Simulation summary

RPBE gives monoclinic CrS (C2/c) (remark: in its own antiferromagnetic order) a magnetic moment of 0.00 μB per formula unit.
HSEsol predicts that cubic Ti$_{4}$SnTe$_{8}$ (F$\bar{4}$3m) (remark: other calculations of this phase find no net moment) has a total magnetization per formula unit of 2.05 μB.